DFT results

With DFT (r2SCAN), we obtain for VRuPt2 (Pmmn) a Weiss temperature of 252 K. Calculations on Y5Pd2In (I4/mcm) with DFT (r2SCAN) yield a Weiss temperature of 15 K. With DFT (r2SCAN), we obtain for Rh2 Ta1 V1 (#123) (remark: With all its spins parallel, the crystal lies 13 meV per spin above this order in r2SCAN, which is far more than in the model. So its spins don't follow the model, and none of these values can be relied on) a Weiss temperature of 254 K. With r²SCAN+U, we obtain for Fe1 Mo2 O8 Rb1 (#164) a Weiss temperature of -2.7 K. With r²SCAN+U, we obtain for natrochalcite-type RbCu₂H₃Se₂O₁₀ a Weiss temperature of 2.6 K.